DFT (r2SCAN) gives amorphous 77SiO2-23TiO2 (mol%) (remark: a learned potential made the glass) a total dielectric constant (electronic + ionic) of 5.266.
DFT (r2SCAN) gives a-Sb11Si5Se84 (remark: a learned potential made the glass) a total dielectric constant (electronic + ionic) of 10.1.
DFT (r2SCAN) predicts that amorphous Ti71Si29 oxide (remark: a learned potential made the glass) has a total dielectric constant (electronic + ionic) of 17.7.
DFT (r2SCAN) predicts that amorphous 75HfO2-16.9Y2O3-8.1Al2O3 (mol%) (remark: a learned potential made the glass) has a total dielectric constant (electronic + ionic) of 17.248.
DFT (r2SCAN) gives amorphous 74.3SiO2-8.6P2O5-11.4CaO-5.7Y2O3 (mol%) (remark: a learned potential made the glass) a total dielectric constant (electronic + ionic) of 5.526.
DFT (r2SCAN) gives amorphous 80.2SiO2-16.8B2O3-3Li2O (mol%) (remark: a learned potential made the glass) a total dielectric constant (electronic + ionic) of 4.040.
DFT (r2SCAN) gives amorphous 56.2Ga2O3-43.8ZrO2 (mol%) (remark: a learned potential made the glass) a total dielectric constant (electronic + ionic) of 14.157.
DFT (r2SCAN) predicts that a-Ge40As26Se34 (remark: a learned potential made the glass) has a total dielectric constant (electronic + ionic) of 18.6.
DFT (r2SCAN) gives a-Ge38S36Te26 (remark: a learned potential made the glass) a total dielectric constant (electronic + ionic) of 15.076.
DFT (r2SCAN) gives amorphous 70.9GeO2-23.3ZrO2-5.8Ta2O5 (mol%) (remark: a learned potential made the glass) a total dielectric constant (electronic + ionic) of 9.935.
DFT (r2SCAN) gives a-Ge21Se44Te35 (remark: a learned potential made the glass) a total dielectric constant (electronic + ionic) of 15.3.
DFT (r2SCAN) gives a-Hf0.67Si0.28Al0.05O0.79N0.79 (remark: a learned potential made the glass) a total dielectric constant (electronic + ionic) of 17.3.